Calculations on orthorhombic GaSc2N3 in Immm, No. 71 with PET-OMat-S (machine-learned potential) yield a conventional cell volume (Z = 2) of 132.4 Å³ and a volume per atom of 11.03 Å³.